| crystal | space group | method | cell volume V [Å³] | number of formula units Z | volume per atom [Å³] |
|---|---|---|---|---|---|
| MnSiO<sub>4</sub> | Cmmm | r2SCAN+U | 102.1 | 2 | 8.510 |